{"formula": "Nb2RuB2", "sg": "P4/mbm", "xc": "r2SCAN", "avg. Bader vol. (Nb) [Å3]": 11.9, "avg. Bader vol. (Ru) [Å3]": 15.8, "avg. Bader vol. (B) [Å3]": 9.8}
{"formula": "KCuHF6", "sg": "P1", "xc": "r2SCAN", "avg. Bader vol. (K) [Å3]": 19.9, "avg. Bader vol. (Cu) [Å3]": 6.4, "avg. Bader vol. (H) [Å3]": 0.8, "avg. Bader vol. (F) [Å3]": 14.6}